1. tetragonal SiTe$_{4}$Zn$_{2}$ [I$\bar{4}$2m]: Boltzmann equation in r2SCAN relative coherence contribution to the lattice thermal conductivity at 300 K (BTE, r2SCAN) 1.08 %, κ$_{ph}$ anisotropy ratio (max/min, 300 K, r2SCAN-BTE) 1.48, smallest eigenvalue of the κ$_{L}$ tensor at 300 K (r2SCAN-BTE) 4.70 W/m·K, ⟨Γ/ω⟩ (phonon BTE, r2SCAN, 300 K) 0.96 %, average lattice thermal conductivity at 300 K from the Boltzmann transport equation with r2SCAN 5.44 W/m·K, r²SCAN κ$_{l}$,avg at T = 300 K and grain size d = 20 nm 1.36 W/m·K
2. monoclinic CCl$_{2}$N$_{2}$Sr$_{2}$ [C2/m]: r²SCAN bulk modulus B 46 GPa
3. HfCrZn4 [F-43m]: r²SCAN formation energy from the elements -0.13 eV per atom
4. monoclinic Cs$_{2}$Pd$_{2}$Te$_{4}$Th [C2/m]: r2SCAN+rVV10 calculated band gap 0.00 eV
5. Sc5Pd4Si6 [C2/m]: HSE DOS within ~0.4 eV of E$_{F}$ 0.217 states/eV per atom
6. cubic La$_{2}$MgY [Fm$\bar{3}$m]: optB88-vdW formation energy from the elements 0.02 eV per atom
7. 42.9Ga$_{2}$O$_{3}$-57.1SnO$_{2}$ glass (mol%): r2SCAN+rVV10 (remark: a learned potential made the glass) Cahill–Pohl κ$_{min}$ at 300 K 1.0 W/m·K, high-temperature amorphous limit of thermal conductivity (Cahill–Pohl) 1.2 W/m·K, longitudinal acoustic velocity 5.46 km/s, transverse speed of sound 2.81 km/s
8. monoclinic InNbO$_{4}$, under +4.5% shear between [100] and [010]: CAM-B3LYP lowest ω$_{opt}$(Γ) (< 0 if imaginary) 117.5 cm^-1
9. amorphous Si50K30P15Na5 oxide: r2SCAN+rVV10 (remark: a learned potential made the glass; this method failed its lab check; its conductivities tend to be low) vibrational thermal conductivity at 600 K in the Allen–Feldman model 0.622 W/m·K
10. Si2TeS3 [C2]: DFT-LDA formation energy from the elements -0.53 eV per atom
11. hexagonal B$_{6}$Hf$_{2}$Ti [P6/mmm], spin-orbit: if heavy: the Boltzmann equation for a metal (r2SCAN, scaled by Ziman's formula, with PBEsol's spin-orbit correction) phonon-limited resistivity at 77 K from the Ziman formula (r2SCAN, including any spin-orbit correction) 0.40 uOhm cm
12. tetragonal CuGa$_{4}$InTe$_{8}$ [P$\bar{4}$2m], 600 K: r2SCAN+rVV10 κ$_{L}$ along a 2.3 W/m·K, κ$_{ph}$ ∥ b 2.3 W/m·K, c-axis lattice thermal conductivity 1.6 W/m·K